DFT results

Q: What does r2SCAN with HSE06 band edges give for erbium incorporated on the palladium sublattice in Ta₂Pd₃Se₈ (No. 55) (at (x, y, z) = (0.14, 0.28, 0), Wyckoff 4g)?
A: The luminescence band width at 300 K for capture of a hole by the defect with charge 0 is 0.24 eV.

Task: estimate the r2SCAN+rVV10 result for Tl₄Nd₃TmS₈ (No. 166) (remark: 4f levels left out).
Answer: E_hull 8 meV atom⁻¹, density 6.45 g/cm3 and formation energy with SOC -1.654 eV/atom

Q: What does r2SCAN meta-GGA give for V and Zn on each other's sites in V2Ru3Zn (P4/mmm) (charge: 0)?
A: The swap energy ΔE_swap for two nearby atoms is 0.21 eV.

Task: estimate the r2SCAN+rVV10 result for amorphous Hf₀.₅₅Nb₀.₄₅O₂.₂₂₅ (remark: a learned potential made the glass).
Answer: density 6.98 g/cm3